{"formula": "PtTe₂", "sg": "Pa3̄", "xc": "r²SCAN", "unit cell volume (12 atoms) [Å³]": 294.3}
{"formula": "TaNb3Ni2Si4", "sg": "Cm", "xc": "BEEF-vdW", "volume of the conventional unit cell (20 atoms) [Å³]": 286.3, "volume per atom [Å³]": 14.32}
{"formula": "MgPtSn2", "sg": "C2", "xc": "r²SCAN", "conventional cell volume (32 atoms) [Å³]": 708.5}
{"formula": "CdO", "sg": "P6₃/mmc", "xc": "PET-MAD-S 1.6 (machine-learned potential)", "conventional cell volume (4 atoms) [Å³]": 51.92}
{"formula": "In2V2Te5", "sg": "P63/mmc", "xc": "r²SCAN+rVV10", "cell volume (18 atoms) [Å³]": 548.5, "volume per atom [Å³]": 30.47}
{"formula": "GaInPAs", "sg": "P4̄m2", "xc": "GFN1-xTB (tight binding)", "cell volume V [Å³]": 196.4, "number of atoms in the cell": 8}
{"formula": "Ti₂As", "sg": "P6̄2m", "xc": "LAK", "volume of the unit cell [Å³]": 147.2, "number of formula units Z": 3}
{"formula": "Ga₂AlInO₆", "sg": "R3", "xc": "GGA-PBE", "cell volume V (hexagonal axes) [Å³]": 315.2, "number of formula units Z": 3, "volume per atom [Å³]": 10.51}
{"formula": "Eu", "sg": "Im3̄m", "xc": "revPBE+D3", "volume of the conventional unit cell [Å³]": 78.58, "number of atoms in the cell": 2}
{"formula": "Sb₂S₅", "sg": "C2/c", "xc": "HSE", "cell volume V (28 atoms) [Å³]": 728.9}
{"formula": "AgCs₂Cl₄", "sg": "I4/mmm", "xc": "r²SCAN+rVV10", "unit cell volume (Z = 2) [Å³]": 439.6}
{"formula": "PuRb₂F₅", "sg": "Pnma", "xc": "r²SCAN+U", "volume of the unit cell [Å³]": 601.3, "number of formula units Z": 4, "volume per atom [Å³]": 18.79}